At the r2SCAN+U+rVV10 level, Cs3TlMn2Br9 (space group P-3m1) shows an average Bader volume of Cs of 39.0 Å^3, an average Bader volume of Tl of 23.5 Å^3, an average Bader volume of Mn of 12.0 Å^3 and an average Bader volume of Br of 37.0 Å^3.
At the r2SCAN level, AgRhIO6 (space group P-31c) shows an average Bader volume of Ag of 16.6 Å^3, an average Bader volume of Rh of 11.3 Å^3, an average Bader volume of I of 9.3 Å^3 and an average Bader volume of O of 12.8 Å^3.
According to r2SCAN, orthorhombic Co$_{3}$Ni (space group Cmmm) has an average Bader volume of Co of 10.6 Å^3 and an average Bader volume of Ni of 10.9 Å^3.
At the r2SCAN level, cubic BaLaRh$_{4}$ (space group F-43m) shows an average Bader volume of Ba of 20.9 Å^3, an average Bader volume of La of 19.9 Å^3 and an average Bader volume of Rh of 18.8 Å^3.
According to r2SCAN, RbLi3(NO3)4 (space group R32) has an average Bader volume of Rb of 21.8 Å^3, an average Bader volume of Li of 3.4 Å^3, an average Bader volume of N of 5.7 Å^3 and an average Bader volume of O of 14.7 Å^3.
At the r2SCAN level, orthorhombic SnTi$_{2}$Zn$_{2}$ (space group Cmmm) shows an average Bader volume of Ti of 12.6 Å^3, an average Bader volume of Zn of 16.5 Å^3 and an average Bader volume of Sn of 24.4 Å^3.
According to r2SCAN, tetragonal HfMg$_{4}$Pd$_{5}$ (space group P4/mmm) has an average Bader volume of Mg of 5.6 Å^3, an average Bader volume of Hf of 13.3 Å^3 and an average Bader volume of Pd of 25.5 Å^3.
At the r2SCAN level, tetragonal Al$_{2}$MgZr$_{2}$ (space group P4/mbm) shows an average Bader volume of Mg of 7.5 Å^3, an average Bader volume of Zr of 19.6 Å^3 and an average Bader volume of Al of 26.2 Å^3.
According to r2SCAN, Zn6Ga8Al (space group P-31m) has an average Bader volume of Zn of 16.5 Å^3, an average Bader volume of Ga of 19.0 Å^3 and an average Bader volume of Al of 14.6 Å^3.
At the r2SCAN+U level, monoclinic NiO$_{8}$PbS$_{2}$ (space group C2/m) shows an average Bader volume of Pb of 21.7 Å^3, an average Bader volume of Ni of 8.7 Å^3, an average Bader volume of S of 3.5 Å^3 and an average Bader volume of O of 14.6 Å^3.
At the r2SCAN level, cubic CsO$_{3}$Pa (space group Pm-3m) shows an average Bader volume of Cs of 28.0 Å^3, an average Bader volume of Pa of 15.8 Å^3 and an average Bader volume of O of 14.4 Å^3.
At the r2SCAN level, orthorhombic Cu$_{10}$LaMg (space group Pmmm) shows an average Bader volume of La of 20.6 Å^3, an average Bader volume of Mg of 6.7 Å^3 and an average Bader volume of Cu of 14.7 Å^3.
According to r2SCAN, orthorhombic Ga$_{3}$In$_{8}$Sr$_{3}$ (space group Immm) has an average Bader volume of Sr of 20.9 Å^3, an average Bader volume of In of 29.6 Å^3 and an average Bader volume of Ga of 24.3 Å^3.
According to r2SCAN, trigonal Al$_{8}$Sc$_{3}$Y (space group P3m1) has an average Bader volume of Y of 16.5 Å^3, an average Bader volume of Sc of 13.0 Å^3 and an average Bader volume of Al of 20.9 Å^3.
According to r2SCAN, tetragonal La$_{2}$Pd$_{5}$Si (space group I4mm) has an average Bader volume of La of 21.3 Å^3, an average Bader volume of Pd of 21.7 Å^3 and an average Bader volume of Si of 15.0 Å^3.
At the r2SCAN level, UCrGa2 (space group P21/m) shows an average Bader volume of U of 20.9 Å^3, an average Bader volume of Cr of 12.9 Å^3 and an average Bader volume of Ga of 17.1 Å^3.
At the r2SCAN level, monoclinic F$_{7}$RhY (space group P2$_{1}$/c) shows an average Bader volume of Y of 11.8 Å^3, an average Bader volume of Rh of 10.4 Å^3 and an average Bader volume of F of 14.1 Å^3.
At the r2SCAN+rVV10 level, triclinic C$_{13}$H$_{15}$NO$_{6}$ (space group P-1) shows an average Bader volume of C of 9.3 Å^3, an average Bader volume of H of 5.0 Å^3, an average Bader volume of O of 17.1 Å^3 and an average Bader volume of N of 12.5 Å^3.
According to r2SCAN, trigonal Ca$_{2}$Ir$_{12}$P$_{7}$ (space group P-3) has an average Bader volume of Ca of 11.5 Å^3, an average Bader volume of Ir of 16.7 Å^3 and an average Bader volume of P of 12.1 Å^3.
At the r2SCAN+rVV10 level, monoclinic CaLa$_{5}$S$_{6}$ (space group C2/m) shows an average Bader volume of Ca of 13.4 Å^3, an average Bader volume of La of 22.6 Å^3 and an average Bader volume of S of 28.6 Å^3.
According to r2SCAN+rVV10, hexagonal Ba$_{10}$Bi$_{3}$Sb$_{3}$ (space group P-62m) has an average Bader volume of Ba of 33.5 Å^3, an average Bader volume of Bi of 57.1 Å^3 and an average Bader volume of Sb of 56.0 Å^3.
At the r2SCAN level, tetragonal Ca$_{2}$Ga$_{4}$Ir$_{3}$Ru (space group P-4m2) shows an average Bader volume of Ca of 13.4 Å^3, an average Bader volume of Ru of 20.3 Å^3, an average Bader volume of Ir of 25.9 Å^3 and an average Bader volume of Ga of 14.3 Å^3.
At the r2SCAN level, Li3Y2USe6 (space group C2/m) shows an average Bader volume of Li of 4.2 Å^3, an average Bader volume of Y of 15.1 Å^3, an average Bader volume of U of 22.0 Å^3 and an average Bader volume of Se of 36.8 Å^3.
According to r2SCAN, triclinic Au$_{5}$Sn (space group P-1) has an average Bader volume of Au of 18.8 Å^3 and an average Bader volume of Sn of 16.9 Å^3.
According to r2SCAN, hexagonal AgAu$_{5}$Mg$_{3}$ (space group P6$_{3}$/mcm) has an average Bader volume of Mg of 5.6 Å^3, an average Bader volume of Ag of 18.3 Å^3 and an average Bader volume of Au of 24.5 Å^3.
At the r2SCAN level, tetragonal Hf$_{2}$ScZn$_{3}$ (space group P4/mmm) shows an average Bader volume of Sc of 12.0 Å^3, an average Bader volume of Hf of 17.0 Å^3 and an average Bader volume of Zn of 20.4 Å^3.
According to r2SCAN+rVV10, trigonal SSeTa (space group P3m1) has an average Bader volume of Ta of 12.8 Å^3, an average Bader volume of Se of 25.7 Å^3 and an average Bader volume of S of 23.7 Å^3.
At the r2SCAN+rVV10 level, trigonal ClGd$_{2}$H$_{2}$I$_{3}$ (space group P3m1) shows an average Bader volume of Gd of 16.5 Å^3, an average Bader volume of H of 8.1 Å^3, an average Bader volume of I of 40.8 Å^3 and an average Bader volume of Cl of 30.3 Å^3.
According to r2SCAN, tetragonal H$_{2}$Mg$_{3}$O$_{10}$S$_{2}$ (space group P4$_{3}$2$_{1}$2) has an average Bader volume of Mg of 4.7 Å^3, an average Bader volume of H of 2.4 Å^3, an average Bader volume of S of 3.4 Å^3 and an average Bader volume of O of 15.4 Å^3.
According to r2SCAN, tetragonal FS$_{2}$ScSr (space group P4/mmm) has an average Bader volume of Sr of 19.8 Å^3, an average Bader volume of Sc of 9.1 Å^3, an average Bader volume of S of 30.2 Å^3 and an average Bader volume of F of 14.1 Å^3.
At the r2SCAN level, tetragonal BaPtSnZn$_{2}$ (space group I4mm) shows an average Bader volume of Ba of 25.8 Å^3, an average Bader volume of Pt of 28.0 Å^3, an average Bader volume of Zn of 17.1 Å^3 and an average Bader volume of Sn of 28.2 Å^3.
At the r2SCAN+rVV10 level, C3H5ClN2O (space group P21/c) shows an average Bader volume of C of 10.0 Å^3, an average Bader volume of H of 4.1 Å^3, an average Bader volume of O of 15.0 Å^3, an average Bader volume of N of 11.3 Å^3 and an average Bader volume of Cl of 33.1 Å^3.